First-principles data

Crystal  Symmetry  Method  Remark  Result
Sc12In3Sn  P4/mmm  r2SCAN meta-GGA  -  unit-cell volume 370.1 Å³; number of formula units Z 1
rock-salt VN  Fm-3m  DFT (PBEsol)  -  volume of the conventional unit cell (Z = 4) 67.72 Å³
3R-MoSSe  R3m  PBE+D3(BJ)  -  unit cell volume (hexagonal axes, 9 atoms) 165.1 Å³; volume per atom 18.34 Å³
Rb2PdH4  P42/mnm  DFT (PBEsol)  -  unit cell volume (Z = 2) 283.8 Å³; volume per atom 20.27 Å³
ilmenite-type LiAsO3  -  r2SCAN meta-GGA  -  volume of the conventional unit cell (hexagonal axes, Z = 6) 284.7 Å³
NiCu4Al5  P3m1  DFT (PBEsol)  -  unit-cell volume (10 atoms) 132.5 Å³
Nb3In  Pm-3n  HSE06 hybrid DFT  -  unit-cell volume (Z = 2) 147.8 Å³; volume per atom 18.48 Å³
BaNi2As2  C2/m  DFT (PBEsol)  -  unit-cell volume (10 atoms) 193.6 Å³
Ag2BaSnS4  I222  vdW-DF-cx  -  unit cell volume 389.9 Å³; number of atoms in the cell 16; volume per atom 24.37 Å³
Ba3Eu3Ca2Mg4  I4/mmm  r2SCAN meta-GGA  not the ground state  unit cell volume 997.1 Å³; number of formula units Z 2
TiNF  I41md  HSE06 hybrid DFT  -  unit cell volume 148.3 Å³; number of formula units Z 4; volume per atom 12.36 Å³
Sc5Ir2Ga5  Immm  r2SCAN meta-GGA  -  unit-cell volume (Z = 2) 432.7 Å³
CuAl3  C2/m  r²SCAN+D4  -  unit-cell volume (8 atoms) 115.8 Å³; volume per atom 14.48 Å³
SrCaI4  Cmmm  r2SCAN meta-GGA  -  cell volume 551.2 Å³; number of formula units Z 2; volume per atom 45.94 Å³
RbTlCu2O2  P-4m2  r²SCAN+U  -  cell volume 490.3 Å³; number of atoms in the cell 24; volume per atom 20.43 Å³
NiCuAl3  P-3m1  DFT (PBEsol)  -  unit cell volume 139.7 Å³; number of formula units Z 2
LaW2C2  I4/mmm  r2SCAN meta-GGA  -  unit cell volume 176.4 Å³; number of atoms in the cell 10
zircon-type YPO4  -  HSE06 hybrid DFT  -  conventional cell volume (Z = 4) 287.0 Å³; volume per atom 11.96 Å³
LiCu2N2  I4/mmm  PET-OMat-S (machine-learned potential)  -  volume of the unit cell 96.24 Å³; number of formula units Z 2
Cr3Co3Ir2  P-6m2  PET-MAD-S 1.6 (machine-learned potential)  -  cell volume 92.73 Å³; number of formula units Z 1
TiO2  P3_121  GFN1-xTB (tight binding)  -  cell volume V (9 atoms) 153.2 Å³; volume per atom 17.02 Å³
BaSrPd2P2  P-3m1  r²SCAN+SOC  -  volume of the conventional unit cell (6 atoms) 139.2 Å³
LaCuSe2  Pmma  MACE-MPA-0 (machine-learned potential)  -  unit-cell volume 223.1 Å³; number of formula units Z 2
ZrTi2W  P4/mmm  r2SCAN meta-GGA  -  conventional cell volume (Z = 1) 72.43 Å³